r2SCAN+rVV10 shifted to the HSE06 gap predicts that triclinic C13H12F3IN2 [P-1] has a long-wavelength refractive index of 1.78, an electronic contribution to the dielectric constant of 3.18, a refractive index at a wavelength of 589 nm of 1.83, a double refraction at long wavelengths of 0.386, a birefringence at 589 nm of 0.441 and a reciprocal dispersive power of 22.
r2SCAN predicts that delafossite CuYO2 [R-3m] has an O rms vibrational amplitude per axis at 0 K of 5.5 pm, an O rms vibrational amplitude per axis at 300 K of 8.8 pm, a Cu rms vibrational amplitude per axis at 0 K of 5.1 pm, a Cu rms vibrational amplitude per axis at 300 K of 12.0 pm, an Y rms vibrational amplitude per axis at 0 K of 3.8 pm and an Y rms vibrational amplitude per axis at 300 K of 8.7 pm.
HSE06 predicts that tetragonal Pt-Zn compound PtZn3 (100) [I4/mmm] (3.8 Å film) (remark: doubtful: it includes the strain energy of another functional's geometry) has a surface formation energy of 1.06 J/m^2.
r2SCAN+rVV10 predicts that a-C73H14Si13 (density 2.051 g/cm³) (remark: a learned potential made the glass; this method failed its lab check; its conductivities tend to be low) has a κAF at 100 K of 0.375 W m-1 K-1, a κAF at 150 K of 0.605 W m-1 K-1, a κAF at 200 K of 0.799 W m-1 K-1, a κAF at 250 K of 0.956 W m-1 K-1, a κAF at 400 K of 1.26 W m-1 K-1 and a κAF at 500 K of 1.37 W m-1 K-1.
PBEsol predicts that orthorhombic Mg-La-Pt-Pd compound Mg4La2PtPd [Amm2] has a wavenumber of the lowest-lying optical phonon at the Brillouin zone centre (negative if imaginary) of 63.96 cm⁻¹.
r2SCAN+rVV10 predicts that antimony substituting for nickel in monoclinic NiWO4 (nickel tungstate) [P2/c] (1 in 4) (remark: not the ground state) has a cell spin magnetic moment of 5 μ_B and a largest on-site spin moment of 1.608 μ_B.
r2SCAN+rVV10 gives hexagonal WTe2 (tungsten ditelluride) [P-6m2] an average phonon frequency of the W atoms of 147 cm⁻¹ and an average phonon frequency of the Te atoms of 144 cm⁻¹.
r2SCAN+rVV10 predicts that monoclinic La6SbAs3P2 [C2/m] has a N(EF) including spin-orbit coupling of 0.05 per eV per atom.
PET-MAD-S 1.6+D3(BJ) (machine-learned potential) gives trigonal Sn2Zr2S5Se3 [P3m1] a volume of 23.9 Å3/atom.
r2SCAN+U predicts that trigonal barium yttrium chromium fluoride (Ba2YCr2F11) [P32] has an average partial charge on barium by Bader partitioning of 1.75 e, an average partial charge on yttrium by Bader partitioning of 2.38 e, an average partial charge on chromium by Bader partitioning of 1.58 e and an average partial charge on fluorine by Bader partitioning of -0.82 e.
r2SCAN predicts that tetragonal La-Pd-Cu compound LaPd4Cu2 [I4/mmm] has a volume of 16.6 Å3/atom.
r2SCAN+rVV10 gives orthorhombic cobalt selenide (Co2Se) [Cmcm] a formation energy of -0.07 eV per atom.